Crystal; Symmetry; Theory; Remark; Result
GeO2; Ama2, no. 40; r2SCAN; signs depend on the cell's orientation; "piezoelectric tensor component e15 -0.13 C/m²; piezoelectric tensor component e24 0.25 C/m²; piezoelectric tensor component e31 -0.05 C/m²; piezoelectric tensor component e32 0.11 C/m²; piezoelectric tensor component e33 -0.03 C/m²"
La2Se2S; Cmc21, no. 36; r2SCAN+rVV10 and r2SCAN; signs depend on the cell's orientation; "piezoelectric tensor component e15 -0.10 C/m²; piezoelectric tensor component e24 -0.05 C/m²; piezoelectric tensor component e31 -0.37 C/m²; piezoelectric tensor component e32 -0.02 C/m²; piezoelectric tensor component e33 0.37 C/m²"
GaPOS3; P1; r2SCAN; signs depend on the cell's orientation; "piezoelectric tensor component e31 0.14 C/m²; piezoelectric tensor component e32 -0.16 C/m²; piezoelectric tensor component e33 -0.03 C/m²; piezoelectric tensor component e34 0.00 C/m²; piezoelectric tensor component e35 0.03 C/m²; piezoelectric tensor component e36 0.17 C/m²"
BaSiTeO6; P312; r2SCAN; signs depend on the cell's orientation; "piezoelectric tensor component e14 -0.13 C/m²; piezoelectric tensor component e22 -0.24 C/m²"
Li2CdSiO4; Pmn21; r2SCAN; signs depend on the cell's orientation; "piezoelectric tensor component e15 -0.34 C/m²; piezoelectric tensor component e24 -0.40 C/m²; piezoelectric tensor component e31 -0.59 C/m²; piezoelectric tensor component e32 -0.45 C/m²; piezoelectric tensor component e33 0.94 C/m²"
Y3Si6N11; P4bm; r2SCAN; signs depend on the cell's orientation; "piezoelectric tensor component e15 -0.80 C/m²; piezoelectric tensor component e31 -0.48 C/m²; piezoelectric tensor component e33 -1.48 C/m²"
AgAlTeS; Cc; r2SCAN+rVV10 and r2SCAN; signs depend on the cell's orientation; "piezoelectric tensor component e31 -0.03 C/m²; piezoelectric tensor component e32 0.07 C/m²; piezoelectric tensor component e33 0.03 C/m²; piezoelectric tensor component e35 0.07 C/m²"
Ba2LaAlS5; Cmc21; r2SCAN+rVV10 and r2SCAN; signs depend on the cell's orientation; "piezoelectric tensor component e15 0.04 C/m²; piezoelectric tensor component e24 0.07 C/m²; piezoelectric tensor component e31 -0.03 C/m²; piezoelectric tensor component e32 0.20 C/m²; piezoelectric tensor component e33 -0.05 C/m²"
Li7SbO6; R3, no. 146; r2SCAN; signs depend on the cell's orientation; "piezoelectric tensor component e11 0.35 C/m²; piezoelectric tensor component e14 -0.09 C/m²; piezoelectric tensor component e15 -0.23 C/m²; piezoelectric tensor component e22 -0.24 C/m²; piezoelectric tensor component e31 -0.26 C/m²; piezoelectric tensor component e33 -0.20 C/m²"
ordered Sn0.75Ge0.25S; Pm, no. 6; r2SCAN+rVV10 and r2SCAN; signs depend on the cell's orientation; "piezoelectric tensor component e11 0.27 C/m²; piezoelectric tensor component e12 0.12 C/m²; piezoelectric tensor component e13 -0.05 C/m²; piezoelectric tensor component e15 -0.08 C/m²; piezoelectric tensor component e24 0.00 C/m²; piezoelectric tensor component e26 0.32 C/m²"
Ca6Ni5O15; P21; r2SCAN+U and HSE06; signs depend on the cell's orientation; "piezoelectric tensor component e34 -0.04 C/m²; piezoelectric tensor component e36 0.00 C/m²"
Na2ZnGeO4; Pc, no. 7; r2SCAN; signs depend on the cell's orientation; "piezoelectric tensor component e31 0.04 C/m²; piezoelectric tensor component e32 -0.02 C/m²; piezoelectric tensor component e33 -0.02 C/m²; piezoelectric tensor component e35 -0.31 C/m²"
mercury cadmium sulfide Hg2CdS3; Cc, no. 9; r2SCAN+rVV10 and r2SCAN; signs depend on the cell's orientation; "piezoelectric tensor component e11 0.47 C/m²; piezoelectric tensor component e12 -0.49 C/m²; piezoelectric tensor component e13 0.02 C/m²; piezoelectric tensor component e15 0.34 C/m²; piezoelectric tensor component e24 0.34 C/m²; piezoelectric tensor component e26 -0.46 C/m²"
NaGaSiO4; P63, no. 173; r2SCAN; signs depend on the cell's orientation; "piezoelectric tensor component e14 -0.05 C/m²; piezoelectric tensor component e15 -0.19 C/m²; piezoelectric tensor component e31 -0.18 C/m²; piezoelectric tensor component e33 0.01 C/m²"
CuGaTeS; Cc, no. 9; r2SCAN; signs depend on the cell's orientation; "piezoelectric tensor component e11 -0.15 C/m²; piezoelectric tensor component e12 -0.03 C/m²; piezoelectric tensor component e13 -0.06 C/m²; piezoelectric tensor component e15 0.05 C/m²; piezoelectric tensor component e24 -0.06 C/m²; piezoelectric tensor component e26 0.04 C/m²"
ordered Mg0.25Cd0.75S; P-43m, no. 215; r2SCAN+rVV10 and r2SCAN; signs depend on the cell's orientation; piezoelectric tensor component e14 0.34 C/m²
ordered ZnTe0.8S0.2; Imm2, no. 44; r2SCAN+rVV10 and r2SCAN; signs depend on the cell's orientation; "piezoelectric tensor component e15 0.05 C/m²; piezoelectric tensor component e24 -0.03 C/m²; piezoelectric tensor component e31 0.07 C/m²; piezoelectric tensor component e32 -0.03 C/m²; piezoelectric tensor component e33 0.04 C/m²"
Ga5P3Se2S; Pmm2, no. 25; r2SCAN; signs depend on the cell's orientation; "piezoelectric tensor component e15 0.22 C/m²; piezoelectric tensor component e24 0.19 C/m²; piezoelectric tensor component e31 0.14 C/m²; piezoelectric tensor component e32 0.02 C/m²; piezoelectric tensor component e33 0.04 C/m²"
barium zinc fluoride BaZnF4; Cmc21, no. 36; r2SCAN; signs depend on the cell's orientation; "piezoelectric tensor component e15 0.06 C/m²; piezoelectric tensor component e24 0.47 C/m²; piezoelectric tensor component e31 0.00 C/m²; piezoelectric tensor component e32 -0.27 C/m²; piezoelectric tensor component e33 -0.68 C/m²"
barium palladium oxide BaPdO3; P63cm, no. 185; r2SCAN; signs depend on the cell's orientation; "piezoelectric tensor component e15 -0.06 C/m²; piezoelectric tensor component e31 -0.28 C/m²; piezoelectric tensor component e33 -0.63 C/m²"
rubidium beryllium fluoride RbBe2F5; C2, no. 5; r2SCAN; signs depend on the cell's orientation; "piezoelectric tensor component e34 0.00 C/m²; piezoelectric tensor component e36 -0.03 C/m²"
In3AsSe3; Cm, no. 8; r2SCAN+rVV10 and r2SCAN; signs depend on the cell's orientation; "piezoelectric tensor component e11 0.20 C/m²; piezoelectric tensor component e12 0.06 C/m²; piezoelectric tensor component e13 -0.06 C/m²; piezoelectric tensor component e15 0.12 C/m²; piezoelectric tensor component e24 0.11 C/m²; piezoelectric tensor component e26 0.03 C/m²"
CaLaMgTaO6; Pc, no. 7; r2SCAN; signs depend on the cell's orientation; "piezoelectric tensor component e31 -0.06 C/m²; piezoelectric tensor component e32 0.05 C/m²; piezoelectric tensor component e33 -0.19 C/m²; piezoelectric tensor component e35 0.15 C/m²"
Zn2SnSiAs4; I-42m; r2SCAN; signs depend on the cell's orientation; "piezoelectric tensor component e14 0.10 C/m²; piezoelectric tensor component e36 -0.04 C/m²"